Calculated properties

AgCuSe4 (space group P2/c); r2SCAN; energy above hull 24 meV/atom; cohesive energy 2.90 eV/atom; states at Fermi level 0.10 per eV per atom; unenhanced Sommerfeld coefficient 1.38 mJ/(mol K²); density 6.01 g/cm³
La2MgRu (space group Cmcm); r2SCAN+rVV10; energy above hull 81 meV/atom; cohesive energy 4.41 eV/atom; states at Fermi level 0.72 per eV per atom; unenhanced Sommerfeld coefficient 6.76 mJ/(mol K²); density 5.74 g/cm³
BaSn (space group Cmcm); r2SCAN; energy above hull 0.0 meV/atom; cohesive energy 3.50 eV/atom; states at Fermi level 0.25 per eV per atom; unenhanced Sommerfeld coefficient 1.20 mJ/(mol K²); density 5.32 g/cm³; formation energy with spin-orbit coupling -0.849 eV/atom
La8Zn2Al (space group C2/m); r2SCAN; energy above hull 31 meV/atom; cohesive energy 3.65 eV/atom; states at Fermi level 0.95 per eV per atom; unenhanced Sommerfeld coefficient 24.6 mJ/(mol K²); density 6.15 g/cm³
Ba6Au2TlI3 (space group C2/m); r2SCAN+rVV10; energy above hull 30 meV/atom; cohesive energy 3.45 eV/atom; states at Fermi level 0.45 per eV per atom; unenhanced Sommerfeld coefficient 12.6 mJ/(mol K²); density 5.94 g/cm³; formation energy with spin-orbit coupling -1.152 eV/atom
Pt6AuSn (space group P4/mmm); r2SCAN; energy above hull 50 meV/atom; cohesive energy 5.24 eV/atom; states at Fermi level 1.02 per eV per atom; unenhanced Sommerfeld coefficient 19.12 mJ/(mol K²); density 19.24 g/cm³; formation energy with spin-orbit coupling -0.129 eV/atom
Na6PdAu2 (space group R-3m); r2SCAN; energy above hull 20 meV/atom; cohesive energy 2.13 eV/atom; states at Fermi level 0.33 per eV per atom; unenhanced Sommerfeld coefficient 7.02 mJ/(mol K²); density 4.94 g/cm³; formation energy with spin-orbit coupling -0.194 eV/atom
Sc8AsP3Te4 (space group R-3m); r2SCAN; energy above hull 38 meV/atom; cohesive energy 4.96 eV/atom; states at Fermi level 0.45 per eV per atom; unenhanced Sommerfeld coefficient 17.1 mJ/(mol K²); density 4.86 g/cm³; formation energy with spin-orbit coupling -1.556 eV/atom
CoAuSe2 (space group P21/m); r2SCAN; energy above hull 0.0 meV/atom; cohesive energy 3.56 eV/atom; states at Fermi level 0.05 per eV per atom; unenhanced Sommerfeld coefficient 0.44 mJ/(mol K²); density 8.71 g/cm³; formation energy with spin-orbit coupling -0.251 eV/atom
La11Ni4In9 (space group Cmmm); r2SCAN; energy above hull 0.0 meV/atom; cohesive energy 4.06 eV/atom; states at Fermi level 0.61 per eV per atom; unenhanced Sommerfeld coefficient 34.6 mJ/(mol K²); density 7.10 g/cm³
ZrZn4 (space group Imma); r2SCAN; energy above hull 36 meV/atom; cohesive energy 2.56 eV/atom; states at Fermi level 0.40 per eV per atom; unenhanced Sommerfeld coefficient 4.70 mJ/(mol K²); density 7.37 g/cm³
CuNiSe2 (space group Pc); r2SCAN; energy above hull 80 meV/atom; cohesive energy 3.62 eV/atom; states at Fermi level 0.49 per eV per atom; unenhanced Sommerfeld coefficient 4.64 mJ/(mol K²); density 6.93 g/cm³
Sc2Zn16Si (space group R3m); r2SCAN; energy above hull 35 meV/atom; cohesive energy 2.09 eV/atom; states at Fermi level 0.24 per eV per atom; unenhanced Sommerfeld coefficient 11.0 mJ/(mol K²); density 6.80 g/cm³
CaZn9In2 (space group R-3m); r2SCAN; energy above hull 88 meV/atom; cohesive energy 1.79 eV/atom; states at Fermi level 0.33 per eV per atom; unenhanced Sommerfeld coefficient 9.2 mJ/(mol K²); density 6.89 g/cm³
Ni2H (space group P-3m1); r2SCAN; energy above hull 43 meV/atom; cohesive energy 3.85 eV/atom; states at Fermi level 1.11 per eV per atom; unenhanced Sommerfeld coefficient 7.83 mJ/(mol K²); density 8.53 g/cm³
Mo2Cr4Al3C3 (space group C2/c); r2SCAN; energy above hull 29 meV/atom; cohesive energy 5.04 eV/atom; states at Fermi level 0.44 per eV per atom; unenhanced Sommerfeld coefficient 12.5 mJ/(mol K²); density 6.05 g/cm³
TiNbPt2 (space group P4/mmm); r2SCAN; energy above hull 50 meV/atom; cohesive energy 6.43 eV/atom; states at Fermi level 0.79 per eV per atom; unenhanced Sommerfeld coefficient 7.44 mJ/(mol K²); density 14.04 g/cm³; formation energy with spin-orbit coupling -0.802 eV/atom
HfFeB4 (space group Cmmm); r2SCAN; energy above hull 15 meV/atom; cohesive energy 6.57 eV/atom; states at Fermi level 0.22 per eV per atom; unenhanced Sommerfeld coefficient 3.12 mJ/(mol K²); density 8.92 g/cm³; formation energy with spin-orbit coupling -0.606 eV/atom
LaZn2 (space group Imma); r2SCAN; energy above hull 0.0 meV/atom; cohesive energy 2.69 eV/atom; states at Fermi level 0.87 per eV per atom; unenhanced Sommerfeld coefficient 6.15 mJ/(mol K²); density 6.75 g/cm³
Ti2Mo3Si3 (space group Ibam); r2SCAN; energy above hull 14 meV/atom; cohesive energy 5.65 eV/atom; states at Fermi level 0.55 per eV per atom; unenhanced Sommerfeld coefficient 10.32 mJ/(mol K²); density 6.70 g/cm³
Ca6In5N (space group R-3c); r2SCAN; energy above hull 57 meV/atom; cohesive energy 3.09 eV/atom; states at Fermi level 0.46 per eV per atom; unenhanced Sommerfeld coefficient 13.0 mJ/(mol K²); density 4.15 g/cm³
CoGe2 (space group Fm-3m); r2SCAN; energy above hull 62 meV/atom; cohesive energy 4.17 eV/atom; states at Fermi level 0.42 per eV per atom; unenhanced Sommerfeld coefficient 2.94 mJ/(mol K²); density 7.72 g/cm³; vs experiment: CoGe2 (face-centered orthorhombic): density = 7.5 g/cm³
Hf2TiPtN (space group P4/mmm); r2SCAN; energy above hull 98 meV/atom; cohesive energy 6.86 eV/atom; states at Fermi level 0.42 per eV per atom; unenhanced Sommerfeld coefficient 4.95 mJ/(mol K²); density 13.1 g/cm³; formation energy with spin-orbit coupling -1.287 eV/atom
Rb2Cu3PaCl12 (space group C2/m); r2SCAN+U+rVV10; energy above hull 59 meV/atom; states at Fermi level 0.07 per eV per atom; unenhanced Sommerfeld coefficient 3.1 mJ/(mol K²); density 3.28 g/cm³; formation energy with spin-orbit coupling -1.511 eV/atom
YSc2Al2 (space group Cmcm); r2SCAN; energy above hull 61 meV/atom; cohesive energy 4.23 eV/atom; states at Fermi level 0.62 per eV per atom; unenhanced Sommerfeld coefficient 7.35 mJ/(mol K²); density 3.50 g/cm³
Sr3Ni2P3 (space group Cmcm); r2SCAN; energy above hull 129 meV/atom; cohesive energy 4.04 eV/atom; states at Fermi level 0.29 per eV per atom; unenhanced Sommerfeld coefficient 5.52 mJ/(mol K²); density 4.68 g/cm³
LuAgSi (space group P-62m); r2SCAN; energy above hull 0.0 meV/atom; cohesive energy 4.55 eV/atom; states at Fermi level 0.13 per eV per atom; unenhanced Sommerfeld coefficient 0.93 mJ/(mol K²); density 9.12 g/cm³
Nb3PTe3 (space group P63/m); r2SCAN; energy above hull 43 meV/atom; cohesive energy 4.92 eV/atom; states at Fermi level 0.39 per eV per atom; unenhanced Sommerfeld coefficient 6.44 mJ/(mol K²); density 6.91 g/cm³; formation energy with spin-orbit coupling -0.703 eV/atom
Zr4CoCu3 (space group Pmm2); r2SCAN; energy above hull 35 meV/atom; cohesive energy 5.06 eV/atom; states at Fermi level 0.63 per eV per atom; unenhanced Sommerfeld coefficient 11.84 mJ/(mol K²); density 7.39 g/cm³
FePt2Cu3 (space group Fddd); r2SCAN; energy above hull 55 meV/atom; cohesive energy 4.79 eV/atom; states at Fermi level 0.51 per eV per atom; unenhanced Sommerfeld coefficient 7.26 mJ/(mol K²); density 13.52 g/cm³; formation energy with spin-orbit coupling -0.158 eV/atom
Y2Nb3Ge4 (space group Pnma); r2SCAN; energy above hull 0.0 meV/atom; cohesive energy 5.60 eV/atom; states at Fermi level 0.33 per eV per atom; unenhanced Sommerfeld coefficient 7.02 mJ/(mol K²); density 7.29 g/cm³
Ti4Ga3 (space group P6/mmm); r2SCAN; energy above hull 31 meV/atom; cohesive energy 4.38 eV/atom; states at Fermi level 0.38 per eV per atom; unenhanced Sommerfeld coefficient 6.30 mJ/(mol K²); density 6.11 g/cm³